We ran r²SCAN on orthorhombic Pd3Sr2P3 [Immm, No. 71] and found that its conventional cell volume is 612.2 Å³ and its number of formula units Z is 4. We ran r2SCAN+rVV10 on monoclinic Cs3P2 [C2/c, No. 15] and found that its volume of the unit cell is 746.4 Å³ and its number of atoms in the cell is 20. When tetragonal HfZnCu2Se4 [I-4, No. 82] is calculated with r2SCAN+SOC, the volume of the conventional unit cell (16 atoms) is 366.9 Å³. We ran PBEsol on monoclinic Zn3Sb2O8 [P21/c, No. 14] and found that its unit cell volume is 347.6 Å³ and its number of formula units Z is 2.